rev-vdW-DF2 predicts that GeBiSbTe4 (R3m, No. 160) has a cell volume (hexagonal axes) of 667.2 Å³ and a number of formula units Z of 3.
DFT-r2SCAN predicts that CrNb3N4 (Imm2, No. 44) has a cell volume of 163.4 Å³, a number of atoms in the cell of 16 and a volume per atom of 10.21 Å³.
r2SCAN+rVV10 predicts that InNbF8 (P21212) has a unit cell volume of 274.4 Å³, a number of atoms in the cell of 20 and a volume per atom of 13.72 Å³.
DFT-PBEsol gives PtMg2BaSi (I4mm, No. 107) a volume of the conventional unit cell (Z = 2) of 228.7 Å³ and a volume per atom of 22.87 Å³.
DFT-r2SCAN gives SrPdNiBiSb (P4/nmm) a unit-cell volume of 228.6 Å³, a number of atoms in the cell of 10 and a volume per atom of 22.86 Å³.
DFT-r2SCAN predicts that VMoC2 (P63/mmc) has a unit cell volume (Z = 2) of 76.88 Å³.
DFT-HSE06 predicts that alpha-dicobalt silicide has a volume of the conventional unit cell (Z = 4) of 133.0 Å³ and a volume per atom of 11.08 Å³.
SCAN predicts that Cu2Ge (Fm-3m, No. 225) has a unit cell volume (12 atoms) of 175.1 Å³.